Simulation summary

When fluorite-type CoSi<sub>2</sub> (Fm-3m) is calculated with r²SCAN, the density of electronic states g(E) within roughly 0.2 eV on either side of the Fermi level is 0.321 states/eV per atom, the ⟨v<sub>F</sub>⟩ is 7.872 10⁵ m/s and the melting point is 1895 K. When it is measured, the melting point is 1326 °C (CaF2 type).
We ran r²SCAN on hexagonal TiB<sub>2</sub> and found that its density of electronic states g(E) within roughly 0.2 eV on either side of the Fermi level is 0.124 states/eV per atom, its intraband plasma frequency ω<sub>p</sub> (isotropic average) is 3.718 eV, its Drude plasma frequency for light polarized in the basal plane is 3.823 eV, its ρ<sub>0λ</sub> averaged over transport directions is 22.77 10⁻¹⁶ Ω m², its ab-plane ρ × λ is 20.86 10⁻¹⁶ Ω m² and its out-of-plane (c-axis) ρλ product is 27.87 10⁻¹⁶ Ω m².
When TaZrC (P3m1) is calculated with PET-OMat-S (machine-learned potential), the bulk modulus K is 167 GPa.
When ordered Sn<sub>0.5</sub>Ge<sub>0.5</sub>SSe (Pm) is calculated with r2SCAN+rVV10 (remark: doubtful: it includes the strain energy of another functional's geometry), the formation enthalpy is -0.35 eV per atom.